Computed values

According to r2SCAN, La2Os2Ge2C (C2/m) has a formation energy relative to the convex hull of 0.0 meV/atom, a cohesion energy of 6.29 eV per atom, a Fermi-level density of states of 0.49 per eV per atom, a γ_band of 7.98 mJ/(mol K²), a theoretical density of 9.78 g/cm^3 and a formation energy with SOC of -0.648 eV per atom.
At the r2SCAN level, La2RhIn3 (Pmm2) shows a formation energy relative to the convex hull of 83 meV/atom, a cohesion energy of 4.09 eV per atom, a Fermi-level density of states of 0.70 per eV per atom, a γ_band of 9.90 mJ/(mol K²) and a theoretical density of 7.45 g/cm^3.
At the r2SCAN level, BaAg6In6 (Immm) shows a formation energy relative to the convex hull of 18 meV/atom, a cohesion energy of 2.80 eV per atom, a Fermi-level density of states of 0.31 per eV per atom, a γ_band of 9.4 mJ/(mol K²) and a theoretical density of 8.55 g/cm^3.
At the r2SCAN level, Fe14CoNi (Cmmm) shows a formation energy relative to the convex hull of 5 meV/atom, a cohesion energy of 4.72 eV per atom, a Fermi-level density of states of 0.52 per eV per atom, a γ_band of 19.5 mJ/(mol K²) and a theoretical density of 8.05 g/cm^3.
At the r2SCAN level, CaScSe2 (R-3m) shows a formation energy relative to the convex hull of 50 meV/atom, a cohesion energy of 4.82 eV per atom, a Fermi-level density of states of 0.48 per eV per atom, a γ_band of 4.52 mJ/(mol K²) and a theoretical density of 4.43 g/cm^3.
According to r2SCAN, SrMgAu5 (I-4m2) has a formation energy relative to the convex hull of 0.0 meV/atom, a cohesion energy of 3.52 eV per atom, a Fermi-level density of states of 0.33 per eV per atom, a γ_band of 5.53 mJ/(mol K²), a theoretical density of 12.89 g/cm^3 and a formation energy with SOC of -0.576 eV per atom.
According to r2SCAN, Y3AuZn (Cmcm) has a formation energy relative to the convex hull of 67 meV/atom, a cohesion energy of 3.96 eV per atom, a Fermi-level density of states of 0.66 per eV per atom, a γ_band of 7.75 mJ/(mol K²), a theoretical density of 7.02 g/cm^3 and a formation energy with SOC of -0.527 eV per atom.
According to r2SCAN, La2Rh4Bi3Sb (P-4m2) has a formation energy relative to the convex hull of 38 meV/atom, a cohesion energy of 4.57 eV per atom, a Fermi-level density of states of 0.56 per eV per atom, a γ_band of 13.3 mJ/(mol K²), a theoretical density of 10.31 g/cm^3 and a formation energy with SOC of -0.622 eV per atom.
At the r2SCAN level, Sc11Mg9Pt4 (Cmmm) shows a formation energy relative to the convex hull of 12 meV/atom, a cohesion energy of 3.96 eV per atom, a Fermi-level density of states of 0.91 per eV per atom, a γ_band of 51.1 mJ/(mol K²), a theoretical density of 4.81 g/cm^3 and a formation energy with SOC of -0.525 eV per atom.
According to r2SCAN, CoPt3 (I4/mmm) has a formation energy relative to the convex hull of 45 meV/atom, a cohesion energy of 5.53 eV per atom, a Fermi-level density of states of 1.01 per eV per atom, a γ_band of 9.56 mJ/(mol K²), a theoretical density of 18.49 g/cm^3 and a formation energy with SOC of -0.081 eV per atom.
At the r2SCAN level, Hf5Ru4In (P4/mmm) shows a formation energy relative to the convex hull of 45 meV/atom, a cohesion energy of 6.64 eV per atom, a Fermi-level density of states of 0.34 per eV per atom, a γ_band of 7.9 mJ/(mol K²), a theoretical density of 13.07 g/cm^3 and a formation energy with SOC of -0.706 eV per atom.
According to r2SCAN, LaScFe2Ge2C (Cm) has a formation energy relative to the convex hull of 92 meV/atom, a cohesion energy of 5.13 eV per atom, a Fermi-level density of states of 0.24 per eV per atom, a γ_band of 3.92 mJ/(mol K²) and a theoretical density of 6.35 g/cm^3.